Computed values

r²SCAN gives Au8Zn (I4/mmm) a resistivity times mean free path along worst axis of 10.2 ×10⁻¹⁶ Ω m².
r²SCAN gives LaNiRh (Imma) a resistivity times mean free path along worst axis of 19.3 ×10⁻¹⁶ Ω m².
r²SCAN gives Ni2AuSn (Pmmn) a resistivity times mean free path along worst axis of 9.60 ×10⁻¹⁶ Ω m².
r²SCAN predicts that Sc4GaS2 (Cmcm) has a resistivity times mean free path along worst axis of 43.7 ×10⁻¹⁶ Ω m².
r²SCAN predicts that Ru2InSi (P4/mmm) has a resistivity times mean free path along worst axis of 16.5 ×10⁻¹⁶ Ω m².
r²SCAN predicts that NiPdZn2 (P4/mmm) has a resistivity times mean free path along worst axis of 15.6 ×10⁻¹⁶ Ω m².
r2SCAN+rVV10 predicts that Sr2AuP2 (C2/m) has a resistivity times mean free path along worst axis of 823 ×10⁻¹⁶ Ω m².
r²SCAN gives Y2Ir5SnSi2 (P4/mbm) a resistivity times mean free path along worst axis of 62.7 ×10⁻¹⁶ Ω m².
r²SCAN predicts that Sc5Pd4In (P4/mmm) has a resistivity times mean free path along worst axis of 13.3 ×10⁻¹⁶ Ω m².
r²SCAN predicts that Pd4Pt4Au (I4/mmm) has a resistivity times mean free path along worst axis of 6.73 ×10⁻¹⁶ Ω m² and a spin polarisation of current of 7 %.
r2SCAN+U predicts that GeVO2 (C2/m) has a resistivity times mean free path along worst axis of 434 ×10⁻¹⁶ Ω m².
r²SCAN predicts that Sc5NiRu4 (P4/mmm) has a resistivity times mean free path along worst axis of 10.6 ×10⁻¹⁶ Ω m².
r²SCAN predicts that Pd2Al5 (C2/c) has a resistivity times mean free path along worst axis of 27.7 ×10⁻¹⁶ Ω m².
r²SCAN gives CaMg3Ag4 (P4/mmm) a resistivity times mean free path along worst axis of 11.2 ×10⁻¹⁶ Ω m².
r²SCAN gives CaMg2Au4Al (R-3m) a resistivity times mean free path along worst axis of 14.0 ×10⁻¹⁶ Ω m².
r²SCAN gives Ba5Cu2 (C2/c) a resistivity times mean free path along worst axis of 51.2 ×10⁻¹⁶ Ω m² and a spin polarisation of current of 1 %.
r2SCAN+rVV10 gives Ca6Ge2NS (P2_1/c) a resistivity times mean free path along worst axis of 83.4 ×10⁻¹⁶ Ω m² and a spin polarisation of current of -62 %.
r²SCAN gives LaCuAl2Si (I4mm) a resistivity times mean free path along worst axis of 40.9 ×10⁻¹⁶ Ω m².
r²SCAN predicts that SrPdGa2Ge (Imm2) has a resistivity times mean free path along worst axis of 18.4 ×10⁻¹⁶ Ω m².
r²SCAN gives Zr3Fe4Ge4 (Immm) a resistivity times mean free path along worst axis of 50.6 ×10⁻¹⁶ Ω m².
r²SCAN gives LaMgPd2Ge2 (P-3m1) a resistivity times mean free path along worst axis of 17.8 ×10⁻¹⁶ Ω m².
r²SCAN gives Pd8InGa2 (Immm) a resistivity times mean free path along worst axis of 16.2 ×10⁻¹⁶ Ω m².
r²SCAN predicts that Ag4AuSb (Pm) has a resistivity times mean free path along worst axis of 17.4 ×10⁻¹⁶ Ω m².
r²SCAN predicts that CaLa2Au6 (P6/mmm) has a resistivity times mean free path along worst axis of 18.6 ×10⁻¹⁶ Ω m².